Calculated properties

According to r2SCAN meta-GGA, amorphous Al54Si46 oxide (remark: a learned potential made the glass) has a low-frequency dielectric constant of 6.142. At the r2SCAN meta-GGA level, amorphous 65SiO2–11.7B2O3–11Y2O3–12.3ZrO2 (mol%) (remark: a learned potential made the glass) shows a low-frequency dielectric constant of 7.15. According to r2SCAN meta-GGA, a-As12Se88 (remark: a learned potential made the glass) has a low-frequency dielectric constant of 8.497. According to r2SCAN meta-GGA, amorphous Al52Y48 oxide (remark: a learned potential made the glass) has a low-frequency dielectric constant of 13.375. At the r2SCAN+rVV10 level, a-Ge25Se50Te25 (remark: a learned potential made the glass) shows an εs of 12.3. At the r2SCAN meta-GGA level, amorphous Ti84Zr16 oxide (remark: a learned potential made the glass) shows a low-frequency dielectric constant of 31.120. According to r2SCAN meta-GGA, amorphous Al86Hf14 oxide (remark: a learned potential made the glass) has a low-frequency dielectric constant of 9.921. At the r2SCAN meta-GGA level, amorphous 62ZnO–31SiO2–7Al2O3 (mol%) (remark: a learned potential made the glass) shows a low-frequency dielectric constant of 9.832. At the r2SCAN meta-GGA level, amorphous 58Ta2O5–42Ga2O3 (mol%) (remark: a learned potential made the glass) shows a low-frequency dielectric constant of 15.467. At the r2SCAN meta-GGA level, amorphous Al71Ge21Si8 oxide (remark: a learned potential made the glass) shows a low-frequency dielectric constant of 8.334. At the r2SCAN meta-GGA level, amorphous Si90Ti10 oxide (remark: a learned potential made the glass) shows a low-frequency dielectric constant of 4.292. According to r2SCAN meta-GGA, amorphous 35.3B2O3–32.8Al2O3–31.9BaO (mol%) (remark: a learned potential made the glass) has a low-frequency dielectric constant of 7.308. According to r2SCAN meta-GGA, a-Ge42As20S38 (remark: a learned potential made the glass) has a low-frequency dielectric constant of 15.856. At the r2SCAN meta-GGA level, a-Si0.81Y0.14Al0.05O0.655N0.833 (remark: a learned potential made the glass) shows a low-frequency dielectric constant of 9.046. According to r2SCAN meta-GGA, amorphous 81HfO2–19ZrO2 (mol%) (remark: a learned potential made the glass) has a low-frequency dielectric constant of 20.453. According to r2SCAN meta-GGA, a-Ge19In13Se68 (remark: a learned potential made the glass) has a low-frequency dielectric constant of 12.692. According to r2SCAN meta-GGA, amorphous 71.1SiO2–25.8TiO2–3.1B2O3 (mol%) (remark: a learned potential made the glass) has a low-frequency dielectric constant of 5.81. According to r2SCAN meta-GGA, amorphous 36TiO2–16.3La2O3–27.9ZrO2–19.8WO3 (mol%) (remark: a learned potential made the glass) has a low-frequency dielectric constant of 22.168. At the r2SCAN meta-GGA level, amorphous 75.8SiO2–24.2La2O3 (mol%) (remark: a learned potential made the glass) shows a low-frequency dielectric constant of 11.900. According to r2SCAN meta-GGA, amorphous 58.8SiO2–17.6K2O–23.5ZnO (mol%) (remark: a learned potential made the glass) has a low-frequency dielectric constant of 6.12. At the r2SCAN meta-GGA level, amorphous B43Al27Si23P7 oxide (remark: a learned potential made the glass) shows a low-frequency dielectric constant of 4.416. According to r2SCAN meta-GGA, a-Si0.65Al0.18B0.17O0.498N0.885 (remark: a learned potential made the glass) has a low-frequency dielectric constant of 7.366. According to r2SCAN meta-GGA, amorphous Si71Ca19B10 oxynitride with 71% N (remark: a learned potential made the glass) has a low-frequency dielectric constant of 9.051. At the r2SCAN meta-GGA level, amorphous 18.3Al2O3–35.5TiO2–33.1HfO2–13SrO (mol%) (remark: a learned potential made the glass) shows a low-frequency dielectric constant of 16.886.